Calculated properties

ordered Cd0.5Zn0.5O (P4/mmm, no. 123)
functional: r²SCAN+rVV10
unit cell volume (4 atoms): 47.25 Å³

GaI5Na4 (C2/m, no. 12)
functional: HSE06
unit cell volume (Z = 2): 694.5 Å³

C16H8N2 (P-1, no. 2)
functional: HSE06+D3
unit cell volume (Z = 1): 273.7 Å³

As2Hg (Fmmm, no. 69)
functional: PET-OMat-S (machine-learned potential)
unit cell volume (Z = 4): 322.2 Å³

LiTaF6 (Fm-3m)
functional: r2SCAN
unit cell volume (Z = 4): 478.8 Å³

AlGa3P4 (P-43m)
functional: r2SCAN
unit cell volume: 162.7 Å³
number of formula units Z: 1

MgPtGa2 (Cmcm)
functional: r2SCAN
unit cell volume: 272.3 Å³
number of formula units Z: 4

BaCaOS (P63mc)
functional: PBEsol+U+D4
unit cell volume (8 atoms): 197.9 Å³

nickelous chloride (NiCl2) (P-3m1, no. 164)
functional: rev-vdW-DF2
unit cell volume (Z = 1): 58.14 Å³

β-brass (CuZn)
functional: PBE0
unit cell volume: 25.90 Å³
number of formula units Z: 1

La7Mo7O30 (R-3, no. 148)
functional: r²SCAN+U
unit cell volume (hexagonal axes, Z = 3): 1737 Å³

Mg2Se3Sn2Te (Cm, no. 8)
functional: PET-OMAD-S (machine-learned potential)
unit cell volume: 394.4 Å³
number of atoms in the cell: 16